| Crystal | Symmetry | Case | Theory | Remark | Result |
|---|---|---|---|---|---|
| AgAlO2 | P63/mmc | electrons | HSE06 with spin–orbit coupling | - | Seebeck coefficient α for a doping density of 1e+18/cm³ at 600 K -533 μV/K; Seebeck coefficient α for a doping density of 1e+19/cm³ at 600 K -336 μV/K; Seebeck coefficient α for a doping density of 1e+20/cm³ at 600 K -156 μV/K |
| CuBiCaS3 | P21/m, no. 11 | electrons in the conduction band | r2SCAN with spin–orbit coupling | The undoped crystal's own electrons and holes change the coefficient by 10 μV/K or more up to 10¹⁸ per cm³ at 600 K and up to 10¹⁹ at 900 K, and the second set's often at heavier doping and lower temperature too. Those values hang on the gap, and on giving electrons and holes the same relaxation time. r2SCAN usually makes a gap too narrow. HSE06 gives these bands a gap of 1.22 eV | Seebeck coefficient α for a doping density of 1e+18/cm³ at 600 K -348 μV/K; Seebeck coefficient α for a doping density of 1e+19/cm³ at 600 K -388 μV/K; Seebeck coefficient α for a doping density of 1e+20/cm³ at 600 K -200 μV/K; Seebeck coefficient α for a doping density of 1e+21/cm³ at 600 K -57 μV/K |
| AlLiTe2 | I-42d, no. 122 | positive charge carriers (holes) | HSE06 with spin–orbit coupling | - | Seebeck coefficient α for a doping density of 1e+18/cm³ at 600 K 586 μV/K; Seebeck coefficient α for a doping density of 1e+19/cm³ at 600 K 391 μV/K; Seebeck coefficient α for a doping density of 1e+20/cm³ at 600 K 220 μV/K; Seebeck coefficient α for a doping density of 1e+21/cm³ at 600 K 90 μV/K |
| SrOHCl | P63mc, no. 186 | electrons in the conduction band | r2SCAN with spin–orbit coupling | - | Seebeck coefficient α for a doping density of 1e+18/cm³ at 600 K -471 μV/K; Seebeck coefficient α for a doping density of 1e+19/cm³ at 600 K -276 μV/K; Seebeck coefficient α for a doping density of 1e+20/cm³ at 600 K -108 μV/K |
| Cd2CaSb2 | P-3m1, no. 164 | positive charge carriers (holes) | r2SCAN with spin–orbit coupling | The undoped crystal's own electrons and holes change the coefficient by 10 μV/K or more up to 10¹⁸ per cm³ at 600 K and up to 10¹⁹ at 900 K, and the second set's often at heavier doping and lower temperature too. Those values, of which some even have their sign reversed, hang on the gap, and on giving electrons and holes the same relaxation time. r2SCAN usually makes a gap too narrow. HSE06 gives these bands a gap of 0.56 eV | Seebeck coefficient α for a doping density of 1e+18/cm³ at 600 K 183 μV/K; Seebeck coefficient α for a doping density of 1e+19/cm³ at 600 K 274 μV/K; Seebeck coefficient α for a doping density of 1e+20/cm³ at 600 K 141 μV/K |
| Sr4OF6 | P42/nmc, no. 137 | positive charge carriers (holes) | HSE06 with spin–orbit coupling | The holes are so heavy that they may hop rather than move in bands, which the calculation assumes | Seebeck coefficient α for a doping density of 1e+18/cm³ at 600 K 882 μV/K; Seebeck coefficient α for a doping density of 1e+19/cm³ at 600 K 684 μV/K; Seebeck coefficient α for a doping density of 1e+20/cm³ at 600 K 485 μV/K; Seebeck coefficient α for a doping density of 1e+21/cm³ at 600 K 284 μV/K |
| ScNbO4 | C2/m | holes | r2SCAN with spin–orbit coupling | The holes are so heavy that they may hop rather than move in bands, which the calculation assumes | Seebeck coefficient α for a doping density of 1e+18/cm³ at 600 K 864 μV/K; Seebeck coefficient α for a doping density of 1e+19/cm³ at 600 K 666 μV/K; Seebeck coefficient α for a doping density of 1e+20/cm³ at 600 K 468 μV/K; Seebeck coefficient α for a doping density of 1e+21/cm³ at 600 K 267 μV/K |
| CuAgBa2S2F2 | P-4m2, no. 115 | positive charge carriers (holes) | r2SCAN with spin–orbit coupling | - | Seebeck coefficient α for a doping density of 1e+18/cm³ at 600 K 710 μV/K; Seebeck coefficient α for a doping density of 1e+19/cm³ at 600 K 511 μV/K; Seebeck coefficient α for a doping density of 1e+20/cm³ at 600 K 313 μV/K; Seebeck coefficient α for a doping density of 1e+21/cm³ at 600 K 119 μV/K |
| La2O5C | C2/c, no. 15 | electrons in the conduction band | HSE06 with spin–orbit coupling | - | Seebeck coefficient α for a doping density of 1e+18/cm³ at 600 K -667 μV/K; Seebeck coefficient α for a doping density of 1e+19/cm³ at 600 K -469 μV/K; Seebeck coefficient α for a doping density of 1e+20/cm³ at 600 K -274 μV/K; Seebeck coefficient α for a doping density of 1e+21/cm³ at 600 K -99 μV/K |
| CaLi2SiO4 | I-42m, no. 121 | positive charge carriers (holes) | r2SCAN with spin–orbit coupling | - | Seebeck coefficient α for a doping density of 1e+18/cm³ at 600 K 773 μV/K; Seebeck coefficient α for a doping density of 1e+19/cm³ at 600 K 575 μV/K; Seebeck coefficient α for a doping density of 1e+20/cm³ at 600 K 381 μV/K; Seebeck coefficient α for a doping density of 1e+21/cm³ at 600 K 210 μV/K |
| La3SbS6 | Cmc21, no. 36 | positive charge carriers (holes) | r2SCAN with spin–orbit coupling | - | Seebeck coefficient α for a doping density of 1e+18/cm³ at 600 K 721 μV/K; Seebeck coefficient α for a doping density of 1e+19/cm³ at 600 K 522 μV/K; Seebeck coefficient α for a doping density of 1e+20/cm³ at 600 K 323 μV/K |
| Ba2LuTaO6 | Fm-3m | holes | r2SCAN with spin–orbit coupling | - | Seebeck coefficient α for a doping density of 1e+18/cm³ at 600 K 797 μV/K; Seebeck coefficient α for a doping density of 1e+19/cm³ at 600 K 599 μV/K; Seebeck coefficient α for a doping density of 1e+20/cm³ at 600 K 402 μV/K; Seebeck coefficient α for a doping density of 1e+21/cm³ at 600 K 211 μV/K |
| TiTl2F6 | P-3m1, no. 164 | electrons in the conduction band | r2SCAN with spin–orbit coupling | The electrons are so heavy that they may hop rather than move in bands, which the calculation assumes | Seebeck coefficient α for a doping density of 1e+18/cm³ at 600 K -895 μV/K; Seebeck coefficient α for a doping density of 1e+19/cm³ at 600 K -696 μV/K; Seebeck coefficient α for a doping density of 1e+20/cm³ at 600 K -498 μV/K; Seebeck coefficient α for a doping density of 1e+21/cm³ at 600 K -299 μV/K |
| Zn3Ag2F8 | C2/m, no. 12 | electrons in the conduction band | HSE06 with spin–orbit coupling | - | Seebeck coefficient α for a doping density of 1e+18/cm³ at 600 K -496 μV/K; Seebeck coefficient α for a doping density of 1e+19/cm³ at 600 K -300 μV/K; Seebeck coefficient α for a doping density of 1e+20/cm³ at 600 K -125 μV/K |
| ZnSrOSe | P63mc, no. 186 | electrons in the conduction band | r2SCAN with spin–orbit coupling | - | Seebeck coefficient α for a doping density of 1e+18/cm³ at 600 K -396 μV/K; Seebeck coefficient α for a doping density of 1e+19/cm³ at 600 K -207 μV/K; Seebeck coefficient α for a doping density of 1e+20/cm³ at 600 K -72 μV/K |
| Zr3Sc4O12 | P1, no. 1 | electrons in the conduction band | r2SCAN with spin–orbit coupling | - | Seebeck coefficient α for a doping density of 1e+18/cm³ at 600 K -741 μV/K; Seebeck coefficient α for a doping density of 1e+19/cm³ at 600 K -543 μV/K; Seebeck coefficient α for a doping density of 1e+20/cm³ at 600 K -345 μV/K; Seebeck coefficient α for a doping density of 1e+21/cm³ at 600 K -156 μV/K |
| Ba4O3F2 | C2/m, no. 12 | positive charge carriers (holes) | HSE06 with spin–orbit coupling | The holes are so heavy that they may hop rather than move in bands, which the calculation assumes | Seebeck coefficient α for a doping density of 1e+18/cm³ at 600 K 762 μV/K; Seebeck coefficient α for a doping density of 1e+19/cm³ at 600 K 563 μV/K; Seebeck coefficient α for a doping density of 1e+20/cm³ at 600 K 364 μV/K; Seebeck coefficient α for a doping density of 1e+21/cm³ at 600 K 162 μV/K |
| Ca2Mg5Si8O22F2 | C2/m | holes | HSE06 with spin–orbit coupling | - | Seebeck coefficient α for a doping density of 1e+18/cm³ at 600 K 739 μV/K; Seebeck coefficient α for a doping density of 1e+19/cm³ at 600 K 541 μV/K; Seebeck coefficient α for a doping density of 1e+20/cm³ at 600 K 342 μV/K; Seebeck coefficient α for a doping density of 1e+21/cm³ at 600 K 143 μV/K |
| orthorhombic FeTe2 | - | positive charge carriers (holes) | r2SCAN with spin–orbit coupling | The undoped crystal's own electrons and holes change the coefficient by 10 μV/K or more up to 10¹⁹ per cm³ at 600 K and up to 10²⁰ at 900 K, and the second set's often at heavier doping and lower temperature too. Those values hang on the gap, and on giving electrons and holes the same relaxation time. r2SCAN usually makes a gap too narrow | Seebeck coefficient α for a doping density of 1e+18/cm³ at 600 K 240 μV/K; Seebeck coefficient α for a doping density of 1e+19/cm³ at 600 K 328 μV/K; Seebeck coefficient α for a doping density of 1e+20/cm³ at 600 K 171 μV/K; Seebeck coefficient α for a doping density of 1e+21/cm³ at 600 K 65 μV/K |
| CuGaCl4 | P-42c | electrons | HSE06 with spin–orbit coupling | - | Seebeck coefficient α for a doping density of 1e+18/cm³ at 600 K -494 μV/K; Seebeck coefficient α for a doping density of 1e+19/cm³ at 600 K -298 μV/K; Seebeck coefficient α for a doping density of 1e+20/cm³ at 600 K -125 μV/K |
| Nb2SrO6 | C2/m, no. 12 | electrons in the conduction band | r2SCAN with spin–orbit coupling | - | Seebeck coefficient α for a doping density of 1e+18/cm³ at 600 K -666 μV/K; Seebeck coefficient α for a doping density of 1e+19/cm³ at 600 K -468 μV/K; Seebeck coefficient α for a doping density of 1e+20/cm³ at 600 K -275 μV/K; Seebeck coefficient α for a doping density of 1e+21/cm³ at 600 K -119 μV/K |
| NiZrSi | Pnma, no. 62 | electrons in the conduction band | HSE06 with spin–orbit coupling | - | Seebeck coefficient α for a doping density of 1e+18/cm³ at 600 K -35 μV/K; Seebeck coefficient α for a doping density of 1e+19/cm³ at 600 K -36 μV/K; Seebeck coefficient α for a doping density of 1e+20/cm³ at 600 K -43 μV/K; Seebeck coefficient α for a doping density of 1e+21/cm³ at 600 K -73 μV/K |
| β-Tm2Si2O7 | - | electrons in the conduction band | r2SCAN with spin–orbit coupling | - | Seebeck coefficient α for a doping density of 1e+18/cm³ at 600 K -494 μV/K; Seebeck coefficient α for a doping density of 1e+19/cm³ at 600 K -299 μV/K; Seebeck coefficient α for a doping density of 1e+20/cm³ at 600 K -125 μV/K |
| NbTmO4 | C2/c, no. 15 | electrons in the conduction band | HSE06 | - | Seebeck coefficient α for a doping density of 1e+18/cm³ at 600 K -768 μV/K; Seebeck coefficient α for a doping density of 1e+19/cm³ at 600 K -570 μV/K; Seebeck coefficient α for a doping density of 1e+20/cm³ at 600 K -374 μV/K; Seebeck coefficient α for a doping density of 1e+21/cm³ at 600 K -188 μV/K |